Simulation summary

Calculations on orthorhombic SrCaIr$_4$Ge$_4$ (space group Cmmm) with PET-OMat-S (machine-learned potential) yield a cell volume V of 377.7 Å³ and a number of atoms in the cell of 20. Calculations on Sr2RuN2 (space group I4/mmm) with PET-MAD-S 1.6 (machine-learned potential) yield a conventional cell volume of 191.8 Å³, a number of formula units Z of 2 and a volume per atom of 19.18 Å³. Calculations on tetragonal Ca$_2$MgNP (space group P4/mmm) with SCAN+rVV10 yield a unit-cell volume (5 atoms) of 92.77 Å³ and a volume per atom of 18.55 Å³. With HSE06, we obtain for BaAuP (space group P63/mmc) a unit cell volume (6 atoms) of 153.9 Å³. Calculations on Heusler MnRh$_2$Al with PET-OMat-S (machine-learned potential) yield a volume of the conventional unit cell of 218.4 Å³ and a number of atoms in the cell of 16. Calculations on CuMnO4 (space group C2/c) with r²SCAN yield a cell volume V (Z = 4) of 339.4 Å³. With PET-OMat-S (machine-learned potential), we obtain for orthorhombic Pt$_3$Cd (space group Cmmm) a unit cell volume (8 atoms) of 131.4 Å³. Calculations on rock-salt TiN (space group Fm-3m) with PBE yield a conventional cell volume (8 atoms) of 76.59 Å³. With PBE+U, we obtain for Co3O4 (space group Fd-3m) a volume of the conventional unit cell of 543.8 Å³ and a number of formula units Z of 8. With r²SCAN, we obtain for orthorhombic Cu$_2$GeS$_2$Te (space group Imm2) a volume of the unit cell (12 atoms) of 250.4 Å³. Calculations on Sb3InSe2S2Te2 (space group Cm) with rVV10 yield a unit cell volume of 570.3 Å³ and a number of atoms in the cell of 20. With PBE0, we obtain for triclinic Mg$_2$Ti$_3$O$_8$ (space group P$\bar{1}$) a volume of the unit cell (Z = 1) of 135.8 Å³.